DFT results

At the DFT (r2SCAN) level, H1 La1 Mg1 Pb1 (#129) shows a computed electronic band gap of 0.00 eV.

According to vdW-DF3-opt2, BaSbSi (P-6m2) has a cell volume per atom of 31.5 Å³ per atom.

According to DFT (r2SCAN), Cu1 Te2 Zr6 (#189) has an electron-phonon coupling strength of 0.29, a Σλ_ν/λ for the three lowest phonon branches (ν = 1–3) of 9 %, a superconducting critical temperature Tc of 0.00 K, a superconducting critical temperature Tc (anisotropic calculation) of 0.00 K, a Sommerfeld constant γ including the electron-phonon factor (1 + λ) of 15 mJ/(K² mol of formula units) and a density of states at the Fermi level for both spins of 0.56 per eV per atom.

At the DFT (r2SCAN) level, Ba2 Ir1 Mg1 O6 (#225) shows a largest atom-resolved magnetic moment of 1.10 Bohr magnetons, a μ0M of 0.00 T and a FM stabilisation energy against the most favourable competing order of -66 meV per magnetic atom.

According to DFT (r2SCAN), Al1 C2 Ge1 Ti4 (#187) has an absorptive part of the interband relative permittivity at 0.5 eV of 39, an absorptive part of the interband relative permittivity at 0.75 eV of 31, an absorptive part of the interband relative permittivity at 1 eV of 31, an absorptive part of the interband relative permittivity at 1.25 eV of 27, an absorptive part of the interband relative permittivity at 1.5 eV of 22 and an absorptive part of the interband relative permittivity at 2 eV of 16.

At the DFT (LDA) level, HfH2S2 (C2/m) (on the lattice of HfH2Se2) shows a computed minimum vertical band gap of 1.942 eV.

According to a thermal average over PBEsol's bands (fitted to HSE06's), La1 Se2 Tl1 (#166) (carriers: holes) has a HSE06 hole conductivity mass m*_cond of 0.325 mₑ.

According to GFN1-xTB (tight binding), Be3 Te4 Zn1 (#215) has a frequency of the lowest Γ-point optical mode (negative values denote imaginary frequencies) of 94.09 cm-1.

According to TPSS, Al1 Cd1 In1 S4 (#82) has an electron band mass of 0.29 mₑ.

According to PET-OMat-S (machine-learned potential), In3Cr2NiO6 (C2/m) (remark: not the ground state) has an aggregate shear-wave velocity VS of 3.085 km s⁻¹ and a Debye temperature ΘD from the average sound velocity of 433.8 K.

At the r2SCAN with HSE06 band edges level, the PdZn/3C-SiC (110) interface (remark: this method failed its lab check) shows a Schottky barrier to the conduction band of 0.79 eV and a Schottky barrier to the valence band of 1.43 eV.

According to r2SCAN+U, Al1 O6 Ta1 V1 (#102) has a max. atomic-sphere spin moment ms of 0.82 Bohr magnetons, an average spin splitting in the highest 1 eV of occupied states of 0.041 eV, a mean spin splitting ⟨ΔEs⟩ of the empty bands (lowest 1 eV) of 0.054 eV and an altermagnetic stabilisation energy, min E_other − min EAM of -0.1 meV per magnetic atom.